Simulation summary

Pb4Sn3S4Se3 in Cm, no. 8, P-on-Se substitution (site 1 of 3), substituted fraction x = 1/9 | GGA-PBEsol (remark: doubtful) | substitution energy 1.35 eV
ScCrO4 in Cmcm, no. 63, Mn-on-Cr substitution, substituted fraction x = 1/6 | r²SCAN+rVV10 (remark: doubtful: it includes the strain energy of another functional's geometry) | substitution energy 1.09 eV
YMo2Si2C in P4/mmm, no. 123, Ga-on-Si substitution, substituted fraction x = 1/16 | r²SCAN+SOC (remark: doubtful: it includes the strain energy of another functional's geometry) | substitution energy 0.26 eV
InAl2N2As in Cm, no. 8, C-on-N substitution (site 1 of 4), substituted fraction x = 1/12 | GGA-PBEsol | substitution energy 2.31 eV
Ag2InBSe4 in I-4, no. 82, Ti-on-In substitution, substituted fraction x = 1/4 | GGA-PBEsol | substitution energy -0.72 eV
beta-GaSe, Rh-on-Se substitution, substituted fraction x = 1/16 | rVV10 (remark: doubtful) | substitution energy 2.43 eV
ordered RbMg0.5Cd0.5F3 in P4/mmm, no. 123, Br-on-F substitution (next to 2 Cd), substituted fraction x = 1/18 | r²SCAN+D3(BJ)-ATM | substitution energy 3.42 eV
4H-SnS2 in P63mc, Te substituting for Sn, 1 in 18 | PET-OMat-S+D3(BJ) (machine-learned potential) | substitution energy 1.56 eV
Sr2FeNbO6 in Fm-3m, Ge substituting for Fe, 1 in 4 | GGA-PBEsol (remark: doubtful) | substitution energy -1.03 eV
Zn3Ta2O8 in C2/c, S substituting for O (site 4 of 4), 1 in 16 | mBEEF (remark: doubtful: it includes the strain energy of another functional's geometry) | substitution energy 3.06 eV
HgGa4Sb4Se in Cm, no. 8, Sn-on-Sb substitution (site 4 of 4), substituted fraction x = 1/12 | r²SCAN+SOC (remark: doubtful: it includes the strain energy of another functional's geometry) | substitution energy 0.74 eV
VIr8Ni2 in P-1, Cu substituting for Ir (site 4 of 4), 1 in 24 | HSE (remark: doubtful: it includes the strain energy of another functional's geometry) | substitution energy 0.63 eV
Cu10Sn3 in P6_3/m, no. 176, Ag-on-Cu substitution (site 1 of 4), substituted fraction x = 1/20 | r²SCAN | substitution energy 0.13 eV
Ti5Te4 in I4/m, no. 87, Cr-on-Ti substitution (12-fold site), substituted fraction x = 1/15 | r²SCAN+rVV10 | substitution energy 1.36 eV
rhombohedral double perovskite Ba2BiTaO6, Ir-on-Bi substitution, substituted fraction x = 1/4 | r²SCAN | substitution energy 2.06 eV
Ni6SiSb in P4/mmm, no. 123, Ge-on-Sb substitution, substituted fraction x = 1/4 | HSE | substitution energy -0.48 eV
Mo3Rh5 in Amm2, no. 38, W-on-Mo substitution (site 3 of 3), substituted fraction x = 1/12 | GGA-PBEsol | substitution energy 0.01 eV
Mo10Si5P in I422, no. 97, As-on-Si substitution (next to 8 Mo and 2 P), substituted fraction x = 1/15 | PET-MAD-S 1.6 (machine-learned potential) | substitution energy 1.34 eV
ZrTi2Pt3Si3 in P3m1, Al substituting for Si (site 1 of 3), 1 in 12 | GGA-PBEsol | substitution energy 0.79 eV
D022 NbAl3 in I4/mmm, Mn substituting for Nb, 1 in 9 | PET-OMat-S (machine-learned potential) | substitution energy 1.14 eV
Fe2Co in I4/mmm, Mn substituting for Co, 1 in 9 | r²SCAN | substitution energy 1.04 eV
BaAs2O6 in C2/c, no. 15, Ge-on-As substitution (6-fold site), substituted fraction x = 1/8 | MACE-MPA-0+D3(BJ) (machine-learned potential) | substitution energy -0.26 eV
IrRhCoCu in P3m1, no. 156, Pt-on-Co substitution, substituted fraction x = 1/9 | r²SCAN (remark: doubtful: it includes the strain energy of another functional's geometry) | substitution energy 0.21 eV
RbKAuP in Ama2, no. 40, S-on-P substitution, substituted fraction x = 1/8 | TM (remark: doubtful: it includes the strain energy of another functional's geometry) | substitution energy -0.32 eV